Compound; Symmetry; Functional; Remark; Result
Sr2Ag3; Cmcm; r2SCAN meta-GGA; -; cell volume (20 atoms) 577.2 Å³
Al2SnI2Br4; P1; HSE06+D3; -; unit cell volume (9 atoms) 343.4 Å³
Rb2MnI5; I4mm; r2SCAN+U+rVV10; -; "unit cell volume 698.2 Å³; number of atoms in the cell 16"
K3Ta2AsSe11; Cc; optB88-vdW; -; "unit cell volume (68 atoms) 1903 Å³; volume per atom 27.99 Å³"
NaLi2YP2; P-3m1; PET-OMat-S+D3(BJ) (machine-learned potential); -; unit-cell volume (Z = 1) 99.52 Å³
MnAu2Sn3; P63/mmc; r2SCAN meta-GGA; -; "cell volume 266.5 Å³; number of atoms in the cell 12"
double perovskite strontium aluminum tantalate; Fm-3m; r2SCAN meta-GGA; -; cell volume V (Z = 4) 473.5 Å³
HfZr2NbSe8; I4/mmm; MACE-MPA-0 (machine-learned potential); -; unit-cell volume (24 atoms) 557.8 Å³
Ti2Cu3; P4/nmm; DFT (PBEsol); -; "unit cell volume 133.2 Å³; number of atoms in the cell 10"
BaZrCo2; P4/mmm; HSE12s; doubtful; "volume of the conventional unit cell 92.07 Å³; number of atoms in the cell 4"
MoIr; P4/mmm; HSE06 hybrid DFT; -; unit cell volume (2 atoms) 29.03 Å³
CsCdAuS2; Cmme; MS2; -; unit-cell volume (20 atoms) 564.0 Å³
MgTl2SiTe3Se; Cm; AM05; -; "volume of the conventional unit cell (16 atoms) 488.2 Å³; volume per atom 30.51 Å³"
Ba2FeSnO6; Cmmm; DFT (PBEsol); -; unit cell volume (Z = 4) 526.3 Å³
ordered Ge2.5Si0.5C; R3m; DFT (PBE); -; cell volume V (hexagonal axes, 24 atoms) 421.2 Å³
CePt2In6Sn; I4/mmm; r2SCAN+rVV10; -; volume of the conventional unit cell (20 atoms) 462.2 Å³
LaRu12B6; R-3m; HSE06 hybrid DFT; -; conventional cell volume (hexagonal axes, 57 atoms) 701.1 Å³
LaNi2In; R-3m; r2SCAN meta-GGA; -; "cell volume V (hexagonal axes) 241.0 Å³; number of formula units Z 3"
SiP4Se7; P-3m1; rVV10; -; "conventional cell volume 261.3 Å³; number of atoms in the cell 12"
AgYTe2; I-42d; r2SCAN meta-GGA; -; "volume of the unit cell 594.2 Å³; number of formula units Z 4"
B4NP2As; P3m1; TPSS; -; "unit cell volume (8 atoms) 87.03 Å³; volume per atom 10.88 Å³"
Hg3ZnSe2Te2; Amm2; r2SCAN+rVV10; -; "cell volume 480.9 Å³; number of formula units Z 2"
Ba4Au2AsP; P2/m; DFT (PBEsol); -; "unit cell volume (8 atoms) 282.4 Å³; volume per atom 35.31 Å³"
RbHgBiCl6; P312; MS-PBEl; -; unit cell volume (Z = 1) 330.0 Å³